Computed values

## N₄Ta₃W in P6̄m2
r2SCAN, with independent particles results
film's extinction coefficient k at 193 nm: 1.87
film's refractive index n at 193 nm: 2.72
thickness for an optical density of 3 at 193 nm: 54 nm